## RbKCo2Cl8 in P-1, no. 2
r2SCAN+U+rVV10 results
unit-cell volume: 342.0 Å³
number of formula units Z: 1

## CsIrHBr6 in P1, no. 1
r2SCAN+rVV10 results
unit-cell volume: 281.8 Å³
number of atoms in the cell: 9

## In3Se2 in C2/m
r2SCAN+SOC results
cell volume V: 270.0 Å³
number of atoms in the cell: 10

## AgSn2Sb in R-3m
DFT (r2SCAN) results
unit-cell volume (hexagonal axes): 314.4 Å³
number of formula units Z: 3

## LiMnCoSb in F-43m
DFT (r2SCAN) results
unit cell volume (Z = 4): 219.5 Å³

## Rb2BaAs2O6 in C2/m
DFT (r2SCAN) results
volume of the unit cell: 435.6 Å³
number of formula units Z: 2

## Ti4VSe8 in C2/m, no. 12
DFT (PBEsol) results
unit cell volume (Z = 2): 507.4 Å³

## PdAuAg2Sn6 in P2, no. 3
MACE-MPA-0 (machine-learned potential) results
unit cell volume (Z = 1): 239.1 Å³